Calculated properties

Formula & Symmetry & Functional & Remark & Result \\
\hline
PdFe & Pm3̄m, no. 221 & MACE-MPA-0 (machine-learned potential) & not the ground state & unit cell volume (2 atoms) 28.70 Å³ \\
ordered TiS₁.₇₅Te₀.₂₅ & R3m, no. 160 & HSE06 & - & volume of the unit cell (hexagonal axes, 36 atoms) 742.3 Å³; volume per atom 20.62 Å³ \\
Ir₂Cu₃ & C2/m, no. 12 & OFR2 & - & volume of the conventional unit cell 127.6 Å³; number of atoms in the cell 10; volume per atom 12.76 Å³ \\
CsRbKSb & F4̄3m, no. 216 & PBEsol+D3 & - & unit-cell volume 632.8 Å³; number of atoms in the cell 16 \\
CdHgCl₄ & C2/m, no. 12 & PBE+D3(BJ) & - & conventional cell volume 306.4 Å³; number of formula units Z 2 \\
B3 aluminium phosphide & - & r2SCAN & - & cell volume V (Z = 4) 163.9 Å³; volume per atom 20.48 Å³ \\
K5In3F14 & P4/mnc & r2SCAN & - & volume of the conventional unit cell (44 atoms) 741.4 Å³; volume per atom 16.85 Å³ \\
Ag2O3 & Fdd2 & PBEsol & - & cell volume V 493.1 Å³; number of atoms in the cell 40 \\